First-principles data

## rhombohedral YOF in R-3m, temperature: 300
DFT-r2SCAN results
largest principal value of the r2SCAN BTE lattice thermal conductivity tensor at 300 K: 8.44 W/m-K
r2SCAN-BTE orientationally averaged lattice thermal conductivity at 300 K in the isotopically pure limit: 7.57 W/m-K
proportion of heat-carrying phonon scattering due to four-phonon interactions in an r2SCAN BTE calculation at 300 K: 6.0 %
phonon mean free path at 50% cumulative lattice thermal conductivity at 300 K (BTE, r2SCAN): 20.2 nm
r2SCAN phonon thermal conductivity in the a direction at 300 K from Boltzmann transport theory: 8.44 W/m-K
lattice contribution to the thermal conductivity along b at 300 K (Boltzmann transport, r2SCAN meta-GGA): 8.44 W/m-K